Computed values

1. Ag2BeGeSe4 [I-42m, tetragonal]: PET-OMat-S (machine-learned potential) E_form -0.30 eV per atom
2. AuInTb [P-62m, hexagonal]: r2SCAN D(EF) with spin-orbit interaction 0.33 per eV per atom
3. MgP2Si [Pna21, orthorhombic]: r2SCAN elastic constant C44 39.0 GPa, elastic constant C55 27.5 GPa, elastic constant C66 43.9 GPa
4. Ba2F2Te2Zn [P-4m2, tetragonal]: r2SCAN+rVV10 energy separation ΔE to the next valence band 0.00 eV
5. RhSbS4 [C2/m]: r2SCAN+rVV10 pressure coefficient of the band gap dE_g/dP -115 meV/GPa, computed bandgap volume deformation potential αV 3.53 eV, hydrostatic bulk modulus 30.7 GPa
6. Cd2MnO6Pu [R-3, rhombohedral]: r2SCAN+U site-projected magnetic moment of Mn 2.85 μB, site-projected magnetic moment of Pu 3.45 μB, site-projected magnetic moment of O -0.04 μB
7. C3NSe3Y8 [R-3m, rhombohedral]: r2SCAN electric field gradient Vzz at Se -4.19 ×10²¹ V/m², EFG asymmetry parameter η at the Se site 0.49
8. Cs4TlI4Cl [I4], -0.8% uniaxial strain along [100]: HSE06 lowest optical phonon frequency at Γ (imaginary shown as negative) 24.86 1/cm
9. Ca2ZnSi3 [Fmmm]: r2SCAN volume-normalised absorption cross-section of a small spherical particle in water over 400–700 nm 11 μm²/μm³, volume-normalised absorption cross-section of a small spherical particle in water over 700–1350 nm 11 μm²/μm³
10. F8MoV2 [C2/m, monoclinic]: r2SCAN+U largest sphere-integrated spin magnetisation 1.85 μB
11. MgAlON [Pca21]: r2SCAN (remark: signs depend on the cell's orientation) purely electronic Pockels coefficient r33 -0.90 pm/V, purely electronic Pockels coefficient r23 0.19 pm/V, purely electronic Pockels coefficient r13 0.09 pm/V, purely electronic Pockels coefficient r42 0.18 pm/V, purely electronic Pockels coefficient r51 0.09 pm/V
12. H4MgN12P6 [Cmce, orthorhombic]: r2SCAN Pugh's ratio B/G 1.26, longitudinal wave velocity 8.95 km/s, transverse sound velocity 5.56 km/s, Debye velocity 6.12 km/s, Debye temperature θD 860 K, amorphous limit of the lattice thermal conductivity 2.5 W/(m K)
13. AgAuO4Sr2 [C2/m, monoclinic]: r2SCAN (remark: without LO-TO splitting) highest Γ-point phonon frequency 554 1/cm
14. FO3PSn [P21/c, monoclinic], interstitial fluorine (F_i): r2SCAN+rVV10 with HSE06 band edges (+1/-1) level relative to the valence band maximum 1.62 eV, (+1/-1) level's depth below the conduction band minimum 2.84 eV
15. film of monoclinic Pb2O3(10-2) on trigonal SiO2(10-10): r2SCAN+rVV10 shortest interatomic distance across the interface 1.63 Å
16. InScSnZn [Pmmm, orthorhombic]: r2SCAN mean atomic volume 20.7 Å^3/atom